compound	space group	case	theory	result
elpasolite Cs2NaMoCl6	-	-	r2SCAN+U+rVV10	Mo–Cl nearest-neighbor distance 2.47 Å; Na–Cl nearest-neighbor distance 2.72 Å; Cs–Cl nearest-neighbor distance 3.67 Å
La3NbO7	Cmcm, orthorhombic	(101) face, outermost layer half a plane of O, subsurface O and O	DFT-r2SCAN	surface energy γ 0.83 J/m^2
Fr3H2I	P-3m1, trigonal	-	r2SCAN+rVV10	average Bader charge of Fr 0.78 e; average Bader charge of H -0.76 e; average Bader charge of I -0.80 e
WRu2Pt4	C2/m, monoclinic	-	DFT-r2SCAN	absorption cross section per unit volume of a small sphere in water from 400 to 700 nm 8.5 μm²/μm³; absorption cross section per unit volume of a small sphere in water from 700 to 1350 nm 2.3 μm²/μm³